Computed values

With r2SCAN meta-GGA, we obtain for O1 S2 Yb2 in P21/c a net spin moment of 0.4 μ_B/atom.
Calculations on Cu1 Ga5 Pd1 in C2/c with r2SCAN meta-GGA yield a Pd 4d PDOS per atom integrated over occupied states of 9.2, an occupied Pd 4d band center relative to the Fermi level of -3.79 eV, a Cu 3d PDOS per atom integrated over occupied states of 9.7, an occupied Cu 3d band center relative to the Fermi level of -3.54 eV, a Ga 4s PDOS per atom integrated over occupied states of 1.2 and an occupied Ga 4s band center relative to the Fermi level of -6.10 eV.